HfZrTiNi3PdAs4 (Pm); r²SCAN; mean Bader charge (Hf) 1.72 e; mean Bader charge (Zr) 1.58 e; mean Bader charge (Ti) 1.43 e; mean Bader charge (Ni) -0.17 e; mean Bader charge (Pd) -0.49 e; mean Bader charge (As) -0.93 e
La2Ir3Pd2B4 (Fmmm); r²SCAN; resistivity times mean free path along worst axis 31.1 ×10⁻¹⁶ Ω m²
Ca4CuZn3 (Pmm2); r²SCAN; bulk modulus 36 GPa
NiAl2O4 (Cm); r2SCAN+U; electron density of states mass 6.0 m_e; effective density of conduction states at 300 K 3.7e+20 per cm³; distance to the next conduction band of its spin 0.07 eV; hole density of states mass 11 m_e; effective density of valence states at 300 K 9.6e+20 per cm³; distance to the next valence band of its spin 0.21 eV